Calculated properties

r2SCAN+rVV10 gives Pnma NiGe(101) on P42/mnm TiO2(110) a minimum interfacial distance of 1.87 Å and an interface dipole of -0.478 eV. r2SCAN+rVV10 predicts that hexagonal TiSe(10-10) deposited on cubic NaF(100) has a minimum interfacial distance of 3.15 Å and an interface dipole of 0.300 eV.